DFT results

Formula, Space group, System, Theory, Remark, Result
Lu2SrS4, Pnma, -, r²SCAN + spin-orbit coupling, -, spin-orbit-induced spin splitting in the valence band 0.00 meV; spin-splitting parameter α of the valence band 0.00 eV Å; conduction-band spin splitting 0.00 meV; conduction-band spin-splitting constant α 0.00 eV Å
C26H20MnN10O4S2, P-1, -, r²SCAN+rVV10, -, E_hull 257 meV per atom; E_coh per atom 5.12 eV atom⁻¹; density ρ 1.63 g/cm^3
Mg3Al2Si3O12, Ia-3d, O vacancy, DD-RSH-CAM, further charges may be stable, ε(2+/0) − Ev 5.59 eV; Ec − ε(2+/0) 3.66 eV
C16H12ClFO2S, P-1, -, r²SCAN+rVV10, -, E_hull 245 meV per atom; E_coh per atom 5.09 eV atom⁻¹; density ρ 1.60 g/cm^3
(1-10)-oriented C10H8N14Zn surface, P-1, "terminated by N over half a plane of H, N (out of CN), CH (out of ZnC2H2N3), N, 2 C (out of C2N), N, N (out of C2N), C, H, ZnCHN3 (out of ZnC2H2N3), H, N, C (out of CN), half a plane of H, HN4, C, C and CH, from the bulk band edges", r²SCAN+rVV10, -, E_vac − E_VBM 5.53 eV
HfZr3Co4Fe4In4, P-43m, -, MACE-MPA-0 (machine-learned potential), -, E_f -0.13 eV atom⁻¹
ZnYCsTe3, Cmcm, -, r²SCAN+rVV10, -, DOS-weighted average of E − E_VBM over occupied Te 5s states -10.60 eV; Te 5p orbital occupancy per atom 4.9; DOS-weighted average of E − E_VBM over occupied Te 5p states -1.91 eV
Ir2MgSc2, Immm, -, r2SCAN, -, Ir–Ir nearest-neighbor distance 2.58 Å; Mg–Ir nearest-neighbor distance 2.63 Å; Sc–Ir nearest-neighbor distance 2.73 Å
Y2Cr2In, Cmmm, -, PET-OMat-S (machine-learned potential), doubtful: it relaxed to a cell whose proportions differ from the given one's by over 8%, GH 25.40 GPa; Young's modulus E in the Hill approximation 67.39 GPa; highest zone-center phonon frequency of the computed cell 290.6 cm^-1; Poisson's ratio (Voigt–Reuss–Hill average) 0.326; longitudinal acoustic velocity (polycrystalline average) 4.150 km/s; transverse sound velocity vt of the polycrystalline aggregate 2.107 km/s
Bi2AgPd9, P4/mmm, at 6 gigapascals, vdW-DF-C09, -, density of electronic states g(E) within roughly 0.4 eV on either side of the Fermi level 0.628 states/eV per atom
C5H5NICl, P-1, -, r²SCAN+rVV10, -, elastic tensor component C11 15.1 GPa; elastic tensor component C12 6.6 GPa; elastic tensor component C13 13.3 GPa; elastic tensor component C22 18.4 GPa; elastic tensor component C23 5.6 GPa; elastic tensor component C33 18.1 GPa
SnPt3Ba3, Cmcm, -, r2SCAN, -, "plasma frequency 2.77 eV; root-mean-square Fermi velocity 3.60 ×10⁵ m/s; figure of merit ρ0λ 26.0 ×10⁻¹⁶ Ω m²; ωp,min 1.23 eV; highest plasma frequency ωp in any direction 3.44 eV; best-axis ρλ 18.1 ×10⁻¹⁶ Ω m²"
Ag, Fm-3m, -, r2SCAN, -, net magnetization 0.00 μ_B/atom
film of Fd-3m YRh2(100) on P63mc GaN(11-20), -, -, r²SCAN+rVV10, this method failed a lab check: work of separation, interface separation energy 2.65 J/m²
Cu3Ti3NbO12, R-3, -, r2SCAN, -, worst-axis resistivity scaling figure of merit ρ0 × λ 108 ×10⁻¹⁶ Ω m²
rock-salt magnesium sulphide, Fm-3m, with r2SCAN cell and atomic positions, G₀W₀@r²SCAN, -, theoretical band gap Eg 4.76 eV